DFT results

## ordered MgZr0.5Ti0.5O3 (C2/m)
r2SCAN results
average distance from the Mg site to its 5 nearest neighbors: 2.124 Å